Simulation summary

r²SCAN gives ordered Ta2W0.5Mo2.5 [No. 123] an average Bader volume of Ta of 15.4 Å^3, an average Bader volume of W of 17.0 Å^3 and an average Bader volume of Mo of 17.2 Å^3. r²SCAN predicts that Pa2BaLi2O7 [No. 139] has an average Bader volume of Li of 3.7 Å^3, an average Bader volume of Ba of 23.1 Å^3, an average Bader volume of Pa of 15.8 Å^3 and an average Bader volume of O of 16.8 Å^3. r²SCAN predicts that Zr3PdPt2ZnAl2 [Amm2] has an average Bader volume of Zr of 13.8 Å^3, an average Bader volume of Pd of 26.4 Å^3, an average Bader volume of Pt of 28.0 Å^3, an average Bader volume of Zn of 15.3 Å^3 and an average Bader volume of Al of 9.4 Å^3. r²SCAN gives TiGeSb [No. 129] an average Bader volume of Ti of 11.0 Å^3, an average Bader volume of Ge of 19.1 Å^3 and an average Bader volume of Sb of 26.3 Å^3. r2SCAN+rVV10 gives CsK2ScCl6 [R3] an average Bader volume of Cs of 38.8 Å^3, an average Bader volume of K of 21.7 Å^3, an average Bader volume of Sc of 9.7 Å^3 and an average Bader volume of Cl of 36.1 Å^3. r²SCAN predicts that GaPtRhLi [No. 216] has an average Bader volume of Li of 2.8 Å^3, an average Bader volume of Rh of 17.7 Å^3, an average Bader volume of Pt of 20.9 Å^3 and an average Bader volume of Ga of 10.8 Å^3. r²SCAN predicts that EuRbCs2F6 [No. 14] has an average Bader volume of Cs of 37.9 Å^3, an average Bader volume of Rb of 25.8 Å^3, an average Bader volume of Eu of 15.2 Å^3 and an average Bader volume of F of 18.7 Å^3. r2SCAN+rVV10 gives AuLaBaTeS2 [No. 63] an average Bader volume of Ba of 28.2 Å^3, an average Bader volume of La of 21.4 Å^3, an average Bader volume of Au of 24.0 Å^3, an average Bader volume of Te of 39.2 Å^3 and an average Bader volume of S of 33.0 Å^3. r²SCAN gives Zr5Ge4 [No. 193] an average Bader volume of Zr of 15.6 Å^3 and an average Bader volume of Ge of 23.4 Å^3. r²SCAN predicts that Mg3Hf2 [R-3m] has an average Bader volume of Mg of 18.9 Å^3 and an average Bader volume of Hf of 28.4 Å^3. r2SCAN+U gives Fe4P3O15H3 [No. 15] an average Bader volume of Fe of 7.7 Å^3, an average Bader volume of H of 2.0 Å^3, an average Bader volume of P of 2.7 Å^3 and an average Bader volume of O of 14.7 Å^3. r2SCAN+rVV10 predicts that C10H14Cl2N4O7P2 [No. 15] has an average Bader volume of C of 9.4 Å^3, an average Bader volume of H of 3.6 Å^3, an average Bader volume of P of 2.9 Å^3, an average Bader volume of O of 17.4 Å^3, an average Bader volume of N of 14.5 Å^3 and an average Bader volume of Cl of 31.6 Å^3. r²SCAN gives GaRu2CoSc4 [No. 166] an average Bader volume of Sc of 10.6 Å^3, an average Bader volume of Co of 18.9 Å^3, an average Bader volume of Ru of 25.5 Å^3 and an average Bader volume of Ga of 21.3 Å^3. r²SCAN gives Pd2AcSr [No. 38] an average Bader volume of Sr of 20.1 Å^3, an average Bader volume of Ac of 28.4 Å^3 and an average Bader volume of Pd of 31.2 Å^3. r2SCAN+rVV10 predicts that InLa2CaO [No. 123] has an average Bader volume of Ca of 15.1 Å^3, an average Bader volume of La of 25.6 Å^3, an average Bader volume of In of 44.9 Å^3 and an average Bader volume of O of 13.7 Å^3. r²SCAN gives La3Ca2Ge3 [No. 193] an average Bader volume of Ca of 15.3 Å^3, an average Bader volume of La of 28.3 Å^3 and an average Bader volume of Ge of 39.5 Å^3. r²SCAN gives Cd8Pt4Ca3 [No. 225] an average Bader volume of Ca of 13.7 Å^3, an average Bader volume of Pt of 27.2 Å^3 and an average Bader volume of Cd of 20.1 Å^3. r²SCAN gives AuPtRhHf [No. 119] an average Bader volume of Hf of 12.0 Å^3, an average Bader volume of Rh of 16.5 Å^3, an average Bader volume of Pt of 18.9 Å^3 and an average Bader volume of Au of 17.9 Å^3. r²SCAN gives ordered Ba0.2Sr0.4Ca0.4 [No. 127] an average Bader volume of Ba of 50.0 Å^3, an average Bader volume of Sr of 41.8 Å^3 and an average Bader volume of Ca of 69.3 Å^3. r²SCAN predicts that RhNi2Sc3 [No. 123] has an average Bader volume of Sc of 10.6 Å^3, an average Bader volume of Ni of 20.3 Å^3 and an average Bader volume of Rh of 23.2 Å^3. r2SCAN+rVV10 predicts that PuKGeSe4 [No. 4] has an average Bader volume of K of 22.1 Å^3, an average Bader volume of Pu of 21.7 Å^3, an average Bader volume of Ge of 14.6 Å^3 and an average Bader volume of Se of 35.6 Å^3. r²SCAN predicts that Fe6VSi5 [No. 71] has an average Bader volume of V of 8.5 Å^3, an average Bader volume of Fe of 10.9 Å^3 and an average Bader volume of Si of 10.3 Å^3. r²SCAN gives BaCa(SeO4)2 [R-3] an average Bader volume of Ba of 24.2 Å^3, an average Bader volume of Ca of 12.2 Å^3, an average Bader volume of Se of 8.2 Å^3 and an average Bader volume of O of 16.0 Å^3. r²SCAN predicts that MnCaOS [No. 36] has an average Bader volume of Ca of 12.9 Å^3, an average Bader volume of Mn of 13.1 Å^3, an average Bader volume of O of 16.1 Å^3 and an average Bader volume of S of 30.2 Å^3.